Calculated properties

| Crystal | Space group | Case | Theory | Remark | Result |
|---|---|---|---|---|---|
| titanium tin oxide TiSnO₄ | Cmmm | on the lattice of HfSnO4 | GLLB-SC | - | theoretical minimum direct band gap 3.379 eV |
| Ta₂Al₃Sn intermetallic | Fmmm | - | DFT (PBEsol) | - | minimum optical phonon frequency ω_min at the Γ point (imaginary modes negative) 34.10 cm^-1 |
| CeOs4Sb12 | Im-3 | 189Os Mössbauer spectrum | r2SCAN meta-GGA | - | osmium isomer shift δIS (rel. to Ir-189 source) 0.77 mm/s |
| CsHTe | Amm2 | - | HSE06 hybrid DFT | - | theoretical energy gap 1.25 eV |
| HgTe | P3221 | - | r2SCAN with spin–orbit coupling | The undoped crystal's own electrons and holes change the coefficient by 10 μV/K or more up to 10¹⁸ per cm³ at 600 K and up to 10¹⁹ at 900 K, and the second set's often at heavier doping and lower temperature too. Those values, of which some even have their sign reversed, hang on the gap, and on giving electrons and holes the same relaxation time. r2SCAN usually makes a gap too narrow. HSE06 gives these bands a gap of 0.89 eV | undoped Seebeck coefficient α at 600 K (scattering rate ∝ DOS) -512 μV K⁻¹; undoped Seebeck coefficient α at 900 K (scattering rate ∝ DOS) -336 μV K⁻¹ |
| calcium scandium neptunium oxide CaScNpO₆ | P3̄1c | - | r2SCAN meta-GGA | - | energy offset between the first and second valence bands 0.07 eV |
| 2H-WS₂ | P6₃/mmc | N_S–V_W pair | HSE06 hybrid DFT | - | total magnetisation (charge state 0) 1 μ_B; total magnetisation (charge state -2) 1 μ_B |
| manganese zirconium nitride Mn₃ZrN₃ | P6₃/mmc | - | r2SCAN meta-GGA | - | mass density 6.00 g/cm³; cohesive energy (E_coh) 5.08 eV per atom; density of states at the Fermi energy 0.25 per eV per atom |